At the r²SCAN level, K₂MgPb (No. 129) shows a total magnetic moment of 0.00 μB per formula unit. At the r2SCAN+rVV10 level, CuZnBeAlTe₄ (No. 82) shows a magnetic moment of 0.00 μB per formula unit. According to r2SCAN+rVV10, chromatite (calcium chromate(VI)) has a net magnetic moment of 0.00 μB/formula unit. According to GGA-PBE, TlOCN (No. 46) has a total spin moment per formula unit of 0.00 μB. According to DFT-LDA, RbIF₂ (No. 12) has a total magnetic moment of 0.00 μB/formula unit. At the r2SCAN+rVV10 level, CaLu₂ZrTe₆ (No. 12) shows a total magnetic moment of 0.00 μB/formula unit. According to PBE+U, fresnoite-type K₂V₃O₈ has a total spin moment per formula unit of 1.00 μB. At the DFT-LDA level, antiperovskite Fe₃AlC shows a total spin moment of 3.32 μB per formula unit. At the r2SCAN+rVV10 level, KClF4 (I4/mcm) shows a magnetic moment of 0.00 μB per formula unit. According to r²SCAN, ScTiO₂(AsO₄) (No. 33) has a total magnetic moment of 0.00 μB per formula unit. At the GGA-PBE level, Sr₂RuHfO₆ (No. 123) (remark: another spin order may be lower) shows a magnetic moment per formula unit of 1.97 μB. According to r²SCAN, Mo₃Ni₂₀B₆ (No. 12) has a net moment of 0.00 μB/formula unit.